Calculated properties

[r²SCAN] FrIrTeO6 (space group Imma): electron effective mass = 1.00 m0